compound & symmetry & method & result \\
\hline
SrPtZn2 & Cmcm & r2SCAN & stiffness coefficient c44 19.3 GPa; stiffness coefficient c55 25.1 GPa; stiffness coefficient c66 20.6 GPa \\
Nb2Ni3B2 & Cmmm & r2SCAN & stiffness coefficient c44 133 GPa; stiffness coefficient c55 212 GPa; stiffness coefficient c66 113 GPa \\
SrCoN3 & C2/m & r2SCAN & stiffness coefficient c46 -1.8 GPa \\
Ta2VF12 & P-1 & r2SCAN+U+rVV10 & stiffness coefficient c44 19.8 GPa; stiffness coefficient c55 22.0 GPa; stiffness coefficient c66 14.6 GPa; stiffness coefficient c14 -5.0 GPa; stiffness coefficient c15 -2.5 GPa; stiffness coefficient c16 1.3 GPa \\
Cu2In2SiS6 & Cc & r2SCAN & stiffness coefficient c46 -2.6 GPa \\
La2IrAuGa & P21/m & r2SCAN & stiffness coefficient c44 5.8 GPa; stiffness coefficient c55 25.3 GPa; stiffness coefficient c66 27.3 GPa; stiffness coefficient c15 8.7 GPa; stiffness coefficient c25 4.9 GPa; stiffness coefficient c35 4.4 GPa \\
Y5Pd4Si6 & Immm & r2SCAN & stiffness coefficient c44 70.8 GPa; stiffness coefficient c55 71.0 GPa; stiffness coefficient c66 79.1 GPa \\
CuSe3O9 & Cc & r2SCAN & stiffness coefficient c44 15.4 GPa; stiffness coefficient c55 13.5 GPa; stiffness coefficient c66 14.1 GPa; stiffness coefficient c15 -12.6 GPa; stiffness coefficient c25 2.9 GPa; stiffness coefficient c35 0.4 GPa \\
Sr2MnAsO6 & I4/m & r2SCAN+U & stiffness coefficient c16 0.4 GPa \\
SnSiO3 & P2/c & r2SCAN & stiffness coefficient c11 63.7 GPa; stiffness coefficient c12 17.2 GPa; stiffness coefficient c13 27.2 GPa; stiffness coefficient c22 117 GPa; stiffness coefficient c23 19.5 GPa; stiffness coefficient c33 104 GPa \\
Al3Te3I & Pnma & r2SCAN+rVV10 & stiffness coefficient c44 8.8 GPa; stiffness coefficient c55 10.0 GPa; stiffness coefficient c66 9.3 GPa \\
Cr(SO4)F & P-1 & r2SCAN+U & stiffness coefficient c44 54.5 GPa; stiffness coefficient c55 63.5 GPa; stiffness coefficient c66 20.9 GPa; stiffness coefficient c14 5.5 GPa; stiffness coefficient c15 -22.7 GPa; stiffness coefficient c16 -26.4 GPa \\
Sc2AgAu & Fm-3m & r2SCAN & stiffness coefficient c11 137 GPa; stiffness coefficient c12 87.3 GPa; stiffness coefficient c44 52.9 GPa \\
Hf5MoN6 & C2/m & r2SCAN & stiffness coefficient c11 479 GPa; stiffness coefficient c12 182 GPa; stiffness coefficient c13 205 GPa; stiffness coefficient c22 450 GPa; stiffness coefficient c23 212 GPa; stiffness coefficient c33 432 GPa \\
Pr2TiO5 & Pnma & r2SCAN & stiffness coefficient c44 76.3 GPa; stiffness coefficient c55 54.6 GPa; stiffness coefficient c66 64.7 GPa \\
Ba8ZnGe2 & C2/m & r2SCAN & stiffness coefficient c46 -1.4 GPa \\